First-principles data

Compound; Symmetry; Method; Computed energy gap [eV]
K3TlF6; P21/c; hybrid DFT (HSE06); 5.82